Simulation summary

formula & symmetry & functional & remark & result \\
\hline
hexagonal Mg$_{6}$Ba$_{2}$Si$_{3}$ & P-62m, hexagonal & r2SCAN & metallic, and in good metals electrons carry most of the heat & bulk over shear modulus 1.34; longitudinal sound speed 5.42 km/s; transverse sound speed 3.32 km/s; mean sound speed 3.66 km/s; Debye temperature 368 K; minimum lattice thermal conductivity 0.76 W/(m K) \\
monoclinic PaGa$_{2}$TlCl$_{8}$ & P2/m, monoclinic & r2SCAN+rVV10 & - & calculated band gap 1.18 eV \\
AgTaO(SeO3)2 & Cmcm & r2SCAN+rVV10 & - & energy above hull 0.0 meV/atom; cohesive energy 4.85 eV/atom; density 6.15 g/cm³; formation energy with spin-orbit coupling -1.492 eV/atom \\
monoclinic PuCuRbTe$_{2}$Se & P2$_{1}$/m, monoclinic & r2SCAN+rVV10 & - & field gradient Vzz (Rb) -2.26 ×10²¹ V/m²; field gradient's asymmetry (Rb) 0.15; quadrupole coupling size (Rb) 7.30 MHz; highest NQR line (Rb) 3.66 MHz; field gradient Vzz (Cu) -2.26 ×10²¹ V/m²; field gradient's asymmetry (Cu) 0.55 \\